First-principles data

DFT-r2SCAN gives LiAg4 (I4/m, #87) a magnetization M of 0.0 μB per atom. LAK predicts that MgNbCo4Ga2 (P4/mmm, #123) has a magnetization M of 0.2 μB per atom.